Computed values

compound & space group & method & result \\
\hline
BaLu2NiO5 & Immm & r2SCAN+U & volume of the conventional unit cell 237.2 Å³; number of formula units Z 2 \\
MoRu5 & Cmmm & PBEsol & unit cell volume (12 atoms) 164.0 Å³; volume per atom 13.66 Å³ \\